DFT results

Y2RuPt3Si4 [P-4m2] by r2SCAN => E_f -1.2 eV per atom
Hf2CN [I41/amd] by WC => E_f -1.7 eV per atom
Ti4GeC2P [P-6m2] by PET-OMAD-S (machine-learned potential) => E_f -1.0 eV per atom
CaTcN2 [I-42d] by r2SCAN => E_f -0.5 eV per atom